r²SCAN gives Cu3 Mg1 (No. 139) a ρλ product along the least favorable axis of 7.80 ×10⁻¹⁶ Ω m².
r²SCAN predicts that Cu4 Ir2 La3 (No. 12) has a density of states at the Fermi level with spin-orbit coupling of 0.47 per eV per atom and a cohesive energy Ec including the spin-orbit interaction of 4.82 eV per atom.
r2SCAN + spin-orbit coupling predicts that holes in stannite-type copper cadmium tin selenide (remark: The undoped crystal's own electrons and holes change the coefficient by 10 μV/K or more up to 10¹⁹ per cm³ at 300 K, up to 10²⁰ at 600 K and up to 10²⁰ at 900 K, and the second set's often at heavier doping and lower temperature too. Those values, of which some even have their sign reversed, hang on the gap, and on giving electrons and holes the same relaxation time. r2SCAN can close a real gap) has a Seebeck coefficient S at T = 600 K and doping concentration 1e+18 cm⁻³ of -46 uV/K, a Seebeck coefficient S at T = 600 K and doping concentration 1e+19 cm⁻³ of 23 uV/K, a Seebeck coefficient S at T = 600 K and doping concentration 1e+20 cm⁻³ of 231 uV/K and a Seebeck coefficient S at T = 600 K and doping concentration 1e+21 cm⁻³ of 115 uV/K.
r²SCAN predicts that Cu3 Ni1 (No. 123) has an orbital-resolved DOS at EF for Ni 3d (eV⁻¹ per Ni atom) of 0.96 and an orbital-resolved DOS at EF for Cu 3d (eV⁻¹ per Cu atom) of 0.14.